First-principles data

## Sc2SeS [R-3m]
DFT (LDA) results
unit cell volume (hexagonal axes): 213.7 Å³
number of formula units Z: 3
volume per atom: 17.81 Å³

## Ga6PtSr [P4/mmm]
DFT-r2SCAN results
unit cell volume: 155.1 Å³
number of formula units Z: 1

## TiNbN2 [Pmm2]
TM results
unit cell volume (4 atoms): 41.13 Å³

## TaLi7As4 [C2/c]
DFT-PBEsol results
unit cell volume (Z = 4): 885.0 Å³

## Sn3AuSe2 [I4/mmm]
r²SCAN+rVV10 results
unit cell volume (12 atoms): 296.4 Å³

## half-Heusler CuMgBi [F-43m]
DFT-r2SCAN results
unit cell volume (12 atoms): 256.6 Å³
volume per atom: 21.39 Å³

## Pd2CsS3 [R-3m]
r²SCAN+rVV10 results
unit cell volume (hexagonal axes): 892.8 Å³
number of atoms in the cell: 36
volume per atom: 24.80 Å³

## NaGe2N3 [Cmc21]
DFT-r2SCAN results
unit cell volume: 292.3 Å³
number of atoms in the cell: 24